DFT results

1. Mg6 Pt1 Rh2 in P4₂/mnm: DFT (r2SCAN) interband imaginary permittivity ε″ at 0.5 eV 97, interband imaginary permittivity ε″ at 0.75 eV 52, interband imaginary permittivity ε″ at 1 eV 29, interband imaginary permittivity ε″ at 1.25 eV 20, interband imaginary permittivity ε″ at 1.5 eV 14, interband imaginary permittivity ε″ at 2 eV 13
2. AlW4S8 in F-43m: DFT (r2SCAN) interband imaginary permittivity ε″ at 3 eV 8.7, interband imaginary permittivity ε″ at 5 eV 11
3. YMg4In2 in P42/mnm: DFT (r2SCAN) interband imaginary permittivity ε″ at 3 eV 15, interband imaginary permittivity ε″ at 5 eV 3.5
4. In1 Pd1 Y2 in P4/mmm: DFT (r2SCAN) interband imaginary permittivity ε″ at 3 eV 9.6, interband imaginary permittivity ε″ at 5 eV 7.2
5. In3 Ni2 Pt1 Y3 in P-62m: DFT (r2SCAN) interband imaginary permittivity ε″ at 0.5 eV 37, interband imaginary permittivity ε″ at 0.75 eV 32, interband imaginary permittivity ε″ at 1 eV 31, interband imaginary permittivity ε″ at 1.25 eV 20, interband imaginary permittivity ε″ at 1.5 eV 17, interband imaginary permittivity ε″ at 2 eV 17
6. Y2AgAu4Ga3 in P-4m2: DFT (r2SCAN) interband imaginary permittivity ε″ at 3 eV 8.6, interband imaginary permittivity ε″ at 5 eV 6.9
7. Ni9 Sn2 W1 in P4/mmm: DFT (r2SCAN) interband imaginary permittivity ε″ at 3 eV 15, interband imaginary permittivity ε″ at 5 eV 8.2
8. La1 Pt2 Sc2 in I4/mmm: DFT (r2SCAN) interband imaginary permittivity ε″ at 3 eV 6.9, interband imaginary permittivity ε″ at 5 eV 8.2